Calculated properties

* La2IrCu2 (space group C2/m, no. 12): r²SCAN formation enthalpy -0.4 eV atom⁻¹
* IrAsP (space group P21, no. 4): r²SCAN formation enthalpy -0.7 eV atom⁻¹